L12 InPt₃ | r²SCAN | conventional cell volume: 64.68 Å³ | number of atoms in the cell: 4